derived from HSE06, and from the study of self-trapping (r2SCAN, with the carrier's self-interaction removed), with any spin-orbit correction gives monoclinic Cs2Ga(NH2)F4 (P21) a computed separation of the self-trapped hole level from the CBM (any SOC correction included in the gap) of 1.73 eV.